DFT results

[HSE06] Sc2LiGa2 (space group P4/mbm, #127): cell volume (10 atoms) = 193.5 Å³, volume per atom = 19.35 Å³
[rev-vdW-DF2] HfTe3 (space group Pmmn): cell volume (Z = 2) = 233.2 Å³
[PBE] Pb4SnSeTe4 (space group Imm2): cell volume (Z = 2) = 675.5 Å³, volume per atom = 33.78 Å³
[r2SCAN+rVV10] ordered Mg0.2Cd0.8Se (space group I-4, #82): cell volume = 557.6 Å³, number of atoms in the cell = 20
[r2SCAN] Mg6SeS5 (space group P-62m, #189): cell volume (12 atoms) = 218.0 Å³, volume per atom = 18.16 Å³
[HSE06] ZnSi2As2Te2 (space group P-421m, #113): cell volume = 358.4 Å³, number of atoms in the cell = 14
[r2SCAN] In3GaAl3P7 (space group R3m, #160): cell volume (hexagonal axes, Z = 3) = 949.5 Å³
[rev-vdW-DF2] Hf2AuC (space group R3m, #160): cell volume (hexagonal axes) = 194.7 Å³, number of formula units Z = 3, volume per atom = 16.23 Å³
[r2SCAN+rVV10] Y2MnPt3Si4 (space group P-4m2, #115): cell volume (10 atoms) = 165.4 Å³, volume per atom = 16.54 Å³
[LDA] Li2Cl3 (space group R-3c, #167): cell volume (hexagonal axes, 30 atoms) = 512.6 Å³
[WC] Rb3K2CuAsP (space group R3m, #160): cell volume (hexagonal axes) = 746.8 Å³, number of atoms in the cell = 24
[PET-MAD-S 1.6 (machine-learned potential)] KF2H (space group P63/mmc): cell volume = 135.4 Å³, number of atoms in the cell = 8, volume per atom = 16.93 Å³
[r2SCAN] HgTlInPbBr4 (space group Cm, #8): cell volume = 544.5 Å³, number of formula units Z = 2
[LDA] Zr3Sc3Ru2Au4 (space group I4/mmm, #139): cell volume = 424.9 Å³, number of formula units Z = 2, volume per atom = 17.70 Å³
[SevenNet-l3i5 (machine-learned potential)] YScAg2Ge2 (space group P3m1): cell volume = 121.8 Å³, number of atoms in the cell = 6, volume per atom = 20.30 Å³
[r2SCAN+rVV10] low-temperature Ru2Ge3: cell volume (40 atoms) = 602.0 Å³